Simulation summary

We ran r²SCAN on alpha-GeTe (-2% axial strain in the [1-100] direction) and found that its energy relative to the unstrained cell is 2.414 meV/atom and its uniaxial stress, positive in tension is -1.361 GPa. We ran PET-MAD-S 1.6 (machine-learned potential) on zinc-blende AlAs in F-43m (+1.6% biaxial strain in the (111) plane) and found that its energy relative to the unstrained cell is 5.677 meV/atom and its mean in-plane stress, positive in tension is 2.398 GPa. We ran PBE on zincblende BP (+3% axial strain in the [111] direction) and found that its energy relative to the unstrained cell is 12.60 meV/atom and its uniaxial stress, positive in tension is 11.19 GPa. We ran r2SCAN+rVV10 on 2H graphite (C) ((0001)-plane biaxial strain: +1.5%) and found that its energy relative to the unstrained cell is 14.58 meV/atom and its mean in-plane stress, positive in tension is 18.03 GPa. We ran EAM (force field) on omega-Ti (+2.25% [11-20]/[0001] shear strain) and found that its energy relative to the unstrained cell is 0.432 meV/atom and its shear stress is 0.339 GPa. We ran PET-OMat-S (machine-learned potential) on trigonal CuNiCo in No. 156 ((10-10)-plane biaxial strain: -0.75%) and found that its energy relative to the unstrained cell is 1.205 meV/atom and its mean in-plane stress, positive in tension is -2.337 GPa. When zincblende ZnS in No. 216 (biaxially strained by +3% in the (001) plane, cell otherwise fixed) is calculated with Stillinger-Weber (force field), the energy relative to the unstrained cell is 16.63 meV/atom and the mean in-plane stress, positive in tension is 4.349 GPa. When beta-cristobalite SiO2 in No. 122 (-2% axial strain in the [001] direction) is calculated with Vashishta (force field), the energy relative to the unstrained cell is 0.835 meV/atom and the uniaxial stress, positive in tension is -0.903 GPa.